Simulation summary

## Tl3VO4 (Imm2), electrons
r2SCAN + SOC results
thermoelectric power at 900 K and a carrier density of 1e+18 cm⁻³: -784 μV/K
thermoelectric power at 900 K and a carrier density of 1e+19 cm⁻³: -586 μV/K
thermoelectric power at 900 K and a carrier density of 1e+20 cm⁻³: -388 μV/K
thermoelectric power at 900 K and a carrier density of 1e+21 cm⁻³: -189 μV/K

## NbV2Sn (P4/mmm)
r2SCAN results
largest on-site spin moment (sphere-integrated): 1.72 Bohr magnetons